Computed values

According to r2SCAN meta-GGA, ScPt₂O₆ (P3̄1m, trigonal) has a size of the spin moment per platinum atom with spin-orbit interaction included of 0.11 μ_B and a spin contribution to the total magnetic moment with SOC of 0.73 μB per formula unit.
At the HSE06, on the structure from r2SCAN, of the electrons alone, at long wavelengths level, Sn₃Al₂F₁₂ (R3c, rhombohedral) shows a HSE06 birefringence of 0.029 and an index of refraction calculated with HSE06 of 1.605.
According to DD-r2SCANH, ordered Al₀.₆₂₅Ga₀.₃₇₅N (C222, orthorhombic) (+1.5% [100] uniaxial strain) has a computed smallest valence-to-conduction band gap at the same k-point of 4.348 eV.
According to r2SCAN meta-GGA, the (100) surface of NaMg2AlS4 (I-42m) (6.0 Å film) has a surface ionization energy of 6.0 eV.
According to r2SCAN meta-GGA, IrSbP (P2₁/c, monoclinic) has a mean Ir on-site force constant of 313 N/m, a mean Sb on-site force constant of 215 N/m and a mean P on-site force constant of 241 N/m.
At the r2SCAN+rVV10 level, C₈H₁₀N₄NiO₆ (P2₁/c, monoclinic) shows an electric field gradient (EFG) V_zz at nickel nuclei of -2.07 ×10²¹ V/m², a η of the EFG at Ni of 0.21, a magnitude of the Ni quadrupole coupling constant of 8.12 MHz and a highest Ni NQR frequency of 4.09 MHz.
At the HSE06 + SOC level, ZnPt3O6 (Cmmm) shows an intrinsic Seebeck coefficient at 600 K of 356 uV/K and an intrinsic Seebeck coefficient at 900 K of 339 uV/K.
At the r2SCAN meta-GGA level, ScY₇O₁₂ (C2/c, monoclinic) shows an ε_inf of 3.82, an ionic dielectric constant of 9.71, a refractive index n of 1.95, a double refraction of 0.004, a sub-bandgap reflectance of 0.104 and an electronic polarizability α_e of 33.6 Å³ per formula unit.
At the r2SCAN on a learned potential's paths level, B migration by the vacancy mechanism in Ti5B6 (Cmmm) (path: the easiest) shows a migration barrier of 1.51 eV.
According to r2SCAN+rVV10, a-Al₂O₃–MgO (63.9 mol% Al₂O₃, 36.1 mol% MgO) (remark: a learned potential made the glass) has an average Al Born effective charge Z* of 2.68 e, an average Mg Born effective charge Z* of 2.03 e and an average O Born effective charge Z* of -1.83 e.
At the r2SCAN with HSE06 band edges level, a missing H atom (v_H) in calcium acid pyrophosphate (C2/c, monoclinic) (remark: further charges may be stable) shows a transition level ε(0/-) measured from the VBM of 1.83 eV and a transition level ε(0/-) measured down from the CBM of 5.87 eV.
At the r2SCAN meta-GGA level, Hf3WAl8 (R3m) shows a real part of the dielectric function at 633 nm of 6.3 and an ε_2 at 633 nm of 25.